Computed values

Compound; Space group; Method; Result
TiP2S6; Fdd2; DFT (r2SCAN); "α_e 2.33; polaron binding energy E_pol (electron) 103 meV; hole Fröhlich coupling constant 1.73; h⁺ polaron binding energy 76 meV"
alpha-SnSe; Pnma; r²SCAN+rVV10 and r²SCAN; "α_e 0.409; polaron binding energy E_pol (electron) 9.0 meV; conduction-band polaron mass 0.24 m0; mean polar LO phonon energy 22 meV"
scheelite-type HfSiO4; I4_1/a; DFT (r2SCAN); "α_e 6.34; hole Fröhlich coupling constant 3.99; h⁺ polaron binding energy 337 meV; mean polar LO phonon energy 80 meV"
B2SeS2; I4_1md; DFT (r2SCAN); "α_e 0.211; polaron binding energy E_pol (electron) 16 meV; conduction-band polaron mass 0.51 m0; hole Fröhlich coupling constant 0.262; h⁺ polaron binding energy 19 meV; polaronic hole mass 0.90 m0"